Calculated properties

crystal	space group	case	experimental value	functional	remark	result
BaBi2O6(010)	Fddd, No. 70	BaBi2O6-terminated, with BaBi2O6 beneath	-	DFT-r2SCAN	-	outward displacement of the outermost Ba atoms relative to the slab centre -0.18 angstrom; outward displacement of the outermost Bi atoms relative to the slab centre -0.07 angstrom
SnS2	R-3m, No. 166	-	SnS2 (CdI2 type, P-3m1): formation enthalpy -148 kJ/mol, or -0.511 eV/atom	HSE06+D3	-	ΔHf -0.52 eV/atom
AgPd2Te4	Fd-3m, No. 227	-	-	r²SCAN+rVV10	-	electron occupation of the 5p subshell per tellurium atom 4.2; Te 5p-band center vs. EF (occupied states) -3.38 eV
LiTl11Pa4F32	Imm2, No. 44	-	-	PBE0	-	density ρ 6.57 g/cm^3; E_hull (compound itself excluded from the hull) 14 meV atom⁻¹
ScB2C	Pbam, No. 55	-	-	DFT-r2SCAN	-	bare conduction-electron plasma energy Ep 4.12 eV; minimum principal-axis bare plasma energy ħω_p,min 3.30 eV; lowest volume plasmon energy Ep 18.44 eV; αs (opaque sample) 53 %; light transmittance τv of a 10 nm layer 48 %; hyperbolic window width 0.00 eV
Na4CaH6	Cmcm, No. 63	-	-	DFT-r2SCAN	-	valence-band separation Ev1 − Ev2 0.00 eV
La2PS	P4/mmm, No. 123	-	-	r²SCAN+rVV10	-	average Bader charge of La 1.65 e; average Bader charge of P -1.81 e; average Bader charge of S -1.50 e
TlIrF6	R-3m, No. 166	-	-	DFT-r2SCAN	-	in-plane (ab) electron effective mass 23 m0; effective mass of electrons along the crystallographic c axis 5.5 m0
wurtzite CdSe	P63mc	Cr on Cd's site, in the growth that favours it most	-	r²SCAN+rVV10 with HSE06 band edges	-	formation energy for EF in the middle of the band gap 0.90 eV
Sc2InGaN4	R3m, No. 160	-	-	GW (G0W0@r²SCAN)	-	computed electronic band gap 2.03 eV
Tl2MgH4	I4/mmm, No. 139	-	-	MACE-MPA-0 (machine-learned potential)	-	lowest optical phonon frequency at Γ (imaginary shown as negative) -118.8 cm^-1
Cu2HgSnTe3Se	Cm, No. 8	-	-	r²SCAN + SOC	The undoped crystal's own electrons and holes change the coefficient by 10 μV/K or more up to 10²⁰ per cm³ at 300 K, up to 10²⁰ at 600 K and up to 10²⁰ at 900 K, and the second set's often at heavier doping and lower temperature too. Those values, of which some even have their sign reversed, hang on the overlap, and on giving electrons and holes the same relaxation time. r2SCAN can close a real gap. HSE06 gives these bands a gap of 0.15 eV	intrinsic conductivity per relaxation time σ/τ at room temperature along the least conductive axis 6.0 ×10¹⁸ per Ω m s; intrinsic conductivity per relaxation time σ/τ at 600 K along the least conductive axis 7.8 ×10¹⁸ per Ω m s; intrinsic conductivity per relaxation time σ/τ at 900 K along the least conductive axis 11 ×10¹⁸ per Ω m s
Pb2AcPaSe6	R3, No. 146	-	-	r²SCAN+rVV10	-	Vzz at the Ac nucleus 9.30 ×10²¹ V/m²; ηQ(Ac) 0.00; Vzz at the Pa nucleus 2.05 ×10²¹ V/m²; ηQ(Pa) 0.00
Ba2LaAg5Se6	C2/m, No. 12	-	-	DFT-HSE06	-	computed electronic band gap 1.96 eV
NdTaO4	C2/c	-	-	DFT-r2SCAN	4f levels left out	computed smallest valence-to-conduction band separation at the same k-point 4.79 eV; bandgap calculated with spin–orbit coupling (SOC) 4.58 eV; computed min. direct gap (incl. SOC) 4.76 eV
Zr6ZnSn	Pm-3	(100) surface, ending in Zr2Zn over Zr	-	DFT-r2SCAN	-	vacuum work function 3.87 eV
ZnNi2In	Pmm2, No. 25	lattice parameters set to ZnPt2In values	-	DFT-PBEsol	-	lowest optical phonon frequency at Γ (imaginary shown as negative) 34.58 cm^-1
AlV2O4	Fd-3m	-	-	DFT-r2SCAN	-	maximum local magnetic moment 1.77 Bohr magnetons; saturation magnetization 0.00 T; spin polarization ratio at the Fermi energy (absolute value) 0.00 %; energy by which FM order is favored over the best competing order -218 meV per magnetic atom
YF3(010)/body-centered cubic W(110) stack	-	-	-	r²SCAN+rVV10	this method missed its lab check	cross-plane DC dielectric constant of the film 8.96
IrTe6Cl3	R-3c	-	-	AMSET without the carriers' screening of phonons (r²SCAN's bands fitted to HSE06's, with spin-orbit coupling)	-	relative contribution of polar optical phonons to hole scattering in the pure crystal at 600 K 96 %; best-to-worst-axis S²σ ratio at 600 K from AMSET, at the hole concentration that maximises the best-axis S²σ 1.3; p-type PF_max (AMSET, best axis, 600 K) 4.8 μW/(cm K²); AMSET electrical conductivity at 600 K for a hole concentration of 10¹⁹ cm⁻³ 17 S/cm; AMSET carrier mobility at a p-type doping level of 10¹⁹ cm⁻³ and T = 600 K 10 cm²/Vs
YCo2RhB2	Cmmm	-	-	DFT-r2SCAN	-	density of states at the Fermi level 0.26 per eV per atom
Cu2Zn3(SO4)2(OH)6·4H2O	P-1, No. 2	-	-	DFT-HSE06	-	largest absolute integrated magnetization in any Cu atomic sphere 0.77 Bohr magnetons
SrCuSbS3	P21/m, No. 11	-	-	DFT-r2SCAN	has imaginary modes; without LO-TO splitting	top zone-centre optical mode 279 cm^-1
LaAg7Ga5	Imm2, No. 44	-	-	DFT-r2SCAN	-	volume 18.1 Å³ per atom
Na2Sb4O7	C2/c, No. 15	-	-	DFT-r2SCAN	-	compression modulus 23 GPa
Li5NiMn2O8	C2/m, No. 12	-	-	r²SCAN+U	-	electron effective mass for density of states calculations 2.7 m0; effective density of states at the conduction band edge at room temperature 1.1e+20 per cm³; spacing of the two lowest conduction bands in the spin channel of the CBM 0.56 eV; energy of the opposite-spin conduction band minimum above the CBM 1.01 eV; hole effective mass 1.6 m0; hole DOS effective mass 1.1 m0
Au5Ge3F	P1, No. 1	-	-	DFT-r2SCAN	-	density ρ 11.63 g/cm^3; E_hull (compound itself excluded from the hull) 133 meV atom⁻¹; E_coh 3.52 eV/atom; electronic density of states at the Fermi level N(EF) 0.29 per eV per atom
CaPb4Te5	C2/m, No. 12	-	-	r²SCAN+rVV10	-	density ρ 7.39 g/cm^3; E_hull (compound itself excluded from the hull) 11 meV atom⁻¹; E_coh 3.48 eV/atom
C12H8Cl2N2	P21/c	-	-	r²SCAN+rVV10 shifted to the HSE06 gap	-	refractive index n (λ → ∞) 2.02; high-frequency relative permittivity 4.07; optical constant n at 589 nm 2.22; birefringence Δn at long wavelengths 0.208; birefringence at 589 nm 0.403; Abbe number Vd 4.7
infinite-layer LaNiO2	-	-	-	PBE+D3	-	compression modulus 155 GPa
K2Zn(H2P2O7)2·2H2O	P-1, No. 2	Zn interstitial (Zn_i)	-	r²SCAN with HSE06 band edges	further charges may be stable	number of unpaired spins in charge state +2 0.00; number of unpaired spins in charge state +1 1; number of unpaired spins in charge state 0 0.00
Rb2Ca2SbBi	P4mm	-	-	rev-vdW-DF2	-	volume 42.0 Å³ per atom